DFT results

## Y6GaBi2 (P-62m), (11-20) surface, top layer Y, then 2 Y and, on the other side, top layer 2 Y, then GaBi2
r2SCAN+rVV10 results
mean surface energy: 1.08 J/m²
mean tensile surface stress averaged over directions: 0.9 N/m

## tau-boride Co20Al3B6, (100) surface, top layer B, then 2 Al and, on the other side, top layer 4 Co, then 4 Co and Co4AlB4
r²SCAN results
mean surface energy: 2.62 J/m²
mean tensile surface stress averaged over directions: 0.8 N/m

## Ti5VC3 (C2/m), (001) surface, top layer C, then Ti, Ti2C and V and, on the other side, top layer Ti, then Ti2C and V
r²SCAN results
mean surface energy: 2.74 J/m²
mean tensile surface stress averaged over directions: 1.0 N/m

## CaLaPtCu (Amm2), (001) surface, top layer La, then Pt and, on the other side, top layer Ca, then Cu
r²SCAN results
mean surface energy: 0.64 J/m²
mean tensile surface stress averaged over directions: 1.0 N/m

## La3CuSnSe7 (P63), (10-12) surface, top layer Se, then Sn, Se and La and, on the other side, top layer La, then 2 Se
r2SCAN+rVV10 results
mean surface energy: 0.69 J/m²
mean tensile surface stress averaged over directions: 0.5 N/m

## Hg2GeSiAs4 (I-4), (101) surface, top layer Hg, then As and Ge and, on the other side, top layer As, then Hg
r2SCAN+rVV10 results
mean surface energy: 0.71 J/m²
mean tensile surface stress averaged over directions: 1.2 N/m

## LaZnSn (P63/mmc), (0001) surface, ending in La over Zn and, on the other side, ending in Zn over Sn
r²SCAN results
mean surface energy: 1.23 J/m²
mean tensile surface stress averaged over directions: 0.4 N/m

## Pr3OsO7 (Cmcm), (101) surface, top layer O, then O and O
r²SCAN results
mean surface energy: 1.11 J/m²
filled surface states above valence top: 0.53 eV
empty surface states below conduction bottom: 0.29 eV
mean tensile surface stress averaged over directions: 0.5 N/m

## ScTi4N5 (Immm), (011) surface, top layer N, then Ti, N, Ti, N, Ti, N and Ti and, on the other side, top layer Sc, then N
r²SCAN results
mean surface energy: 2.20 J/m²
mean tensile surface stress averaged over directions: 2.4 N/m

## Mg5Pd6Si (Cmmm), (021) surface, ending in Mg over Pd and Mg and, on the other side, ending in Pd over Mg
r²SCAN results
mean surface energy: 1.31 J/m²
mean tensile surface stress averaged over directions: 1.4 N/m

## Ag2CuAsO4 (P1), (010) surface, top layer a half-occupied layer of Ag, then AgO and, on the other side, top layer a half-occupied layer of Ag, then CuO
r²SCAN results
mean surface energy: 0.51 J/m²
mean tensile surface stress averaged over directions: -0.8 N/m

## antiperovskite Ti3InC (Pm-3m), (111) surface, top layer C, then Ti3In and, on the other side, top layer Ti3In, then C
r²SCAN results
mean surface energy: 2.43 J/m²
mean tensile surface stress averaged over directions: 1.2 N/m

## Zr2NbZn (P4/mmm), (100) surface, top layer 2 Zr, then NbZn and, on the other side, top layer NbZn, then 2 Zr
r²SCAN results
mean surface energy: 1.90 J/m²
mean tensile surface stress averaged over directions: 1.4 N/m

## La4IrPtAu2 (P2/m), (001) surface, top layer a half-occupied layer of Au, then 2 La
r²SCAN results
mean surface energy: 0.80 J/m²
mean tensile surface stress averaged over directions: 0.2 N/m

## Zr4Fe4Si7 (I4/mmm), (100) surface, top layer Si, then 2 Zr and, on the other side, top layer Zr2Si6, then Si
r²SCAN results
mean surface energy: 2.13 J/m²
mean tensile surface stress averaged over directions: 1.2 N/m

## R-phase Mg23Al30, (01-12) surface, top layer Mg, then Al (out of MgAl) and Al and, on the other side, top layer Mg (out of MgAl), then MgAl and Al
r²SCAN results
mean surface energy: 0.85 J/m²
mean tensile surface stress averaged over directions: 1.0 N/m

## Ga2Se3 (I41md), (101) surface, top layer a half-occupied layer of Ga, then Se and, on the other side, top layer a half-occupied layer of Ga, then 3 Se
r2SCAN+rVV10 results
mean surface energy: 0.61 J/m²
mean tensile surface stress averaged over directions: 0.4 N/m

## NiPtF2 (R-3m), (01-15) surface, top layer F, then Ni and, on the other side, top layer Pt, then F
r2SCAN+rVV10 results
mean surface energy: 0.38 J/m²
mean tensile surface stress averaged over directions: -0.8 N/m

## MnF5 (P21), (011) surface, top layer F, then F and F
r2SCAN+rVV10 results
remark: The electron affinity lies outside the usual range, so it may be wrong
mean surface energy: 0.12 J/m²
mean tensile surface stress averaged over directions: -0.1 N/m

## Ho3Ag4Sn4 (Immm), (001) surface, top layer HoSn2, then Ho and, on the other side, top layer Ho, then 2 Ag
r²SCAN results
mean surface energy: 1.17 J/m²
mean tensile surface stress averaged over directions: 1.6 N/m

## Magnéli phase V7O13, (001) surface, top layer O, then O and 2 V and, on the other side, top layer O, then V2O, O and O
r²SCAN results
mean surface energy: 1.17 J/m²
mean tensile surface stress averaged over directions: 0.0 N/m

## L21 Rh2MnAl, (111) surface, top layer Mn, then Rh and, on the other side, top layer Rh, then Al
r²SCAN results
mean surface energy: 2.44 J/m²
mean tensile surface stress averaged over directions: 2.6 N/m

## AuBe5-type ZrNi5, (110) surface, top layer 2 Ni, then ZrNi3 and, on the other side, top layer ZrNi3, then 2 Ni
r²SCAN results
mean surface energy: 2.38 J/m²
mean tensile surface stress averaged over directions: 2.1 N/m

## Ru6ZnSi5 (Immm), (011) surface, top layer Zn, then Ru and, on the other side, top layer Ru, then Si and Ru
r²SCAN results
mean surface energy: 2.36 J/m²
mean tensile surface stress averaged over directions: 3.0 N/m

## HoOs2Si2 (I4/mmm), (101) surface, top layer Ho, then Os and, on the other side, top layer Os, then Si
r²SCAN results
mean surface energy: 2.63 J/m²
mean tensile surface stress averaged over directions: 1.1 N/m

## Ba2W3O10 (C2/m), (001) surface, top layer WO2, then 2 O and, on the other side, top layer Ba, then Ba and O
r2SCAN+U results
mean surface energy: 0.82 J/m²
mean tensile surface stress averaged over directions: 0.1 N/m

## IrGa3 (P42/mnm), (001) surface, top layer Ga, then a half-occupied layer of Ga and IrGa and, on the other side, top layer a half-occupied layer of Ga, then IrGa
r²SCAN results
mean surface energy: 0.91 J/m²
mean tensile surface stress averaged over directions: 1.4 N/m

## CsCl-type MnNi, (100) surface, top layer Mn, then Ni and, on the other side, top layer Ni, then Mn
r²SCAN results
mean surface energy: 2.16 J/m²
mean tensile surface stress averaged over directions: 1.4 N/m

## Ca3RuO6 (R-3), (10-11) surface, top layer CaO, then O and, on the other side, top layer O, then Ca
r²SCAN results
mean surface energy: 0.99 J/m²
mean tensile surface stress averaged over directions: -0.3 N/m

## BaInGaF6 (P3m1), (11-22) surface, top layer F, then a half-occupied layer of F and GaF and, on the other side, top layer a half-occupied layer of F, then InF
r²SCAN results
mean surface energy: 0.32 J/m²
empty surface states below conduction bottom: 0.59 eV
mean tensile surface stress averaged over directions: 0.9 N/m

## ThAuSi (P-6m2), (10-10) surface, top layer a half-occupied layer of Au, then Si and, on the other side, top layer a half-occupied layer of Au, then Th
r²SCAN results
mean surface energy: 1.61 J/m²
mean tensile surface stress averaged over directions: 1.9 N/m